Within PBE0, ZnHgTe₂ (P3m1, trigonal) is found to have a volume of the conventional unit cell of 256.6 Å³ and a number of formula units Z of 2.
Within rVV10, C3IN (P21/m) is found to have a volume of the conventional unit cell (10 atoms) of 206.6 Å³.
Within r²SCAN, PtBi₂SnO₆ (R3, rhombohedral) is found to have a volume of the conventional unit cell (hexagonal axes) of 423.7 Å³ and a number of formula units Z of 3.
Within GGA-PBEsol, PbHgO2 (R-3m) is found to have a volume of the conventional unit cell (hexagonal axes) of 245.3 Å³ and a number of atoms in the cell of 12.
Within GGA-PBE, LiCrO2 (C2/m) is found to have a volume of the conventional unit cell of 70.66 Å³ and a number of atoms in the cell of 8.
Within r²SCAN, K₂CdGeSe₃S (Cmc2₁, orthorhombic) is found to have a volume of the conventional unit cell (Z = 4) of 866.1 Å³.
Within PET-OMat-S (machine-learned potential), TmZrSb (I4/mmm, tetragonal) is found to have a volume of the conventional unit cell (12 atoms) of 297.3 Å³.
WMoRhAl₅ (P4/mmm, tetragonal) was studied in GGA-PBE, where its volume of the conventional unit cell equals 120.8 Å³ and its number of atoms in the cell equals 8.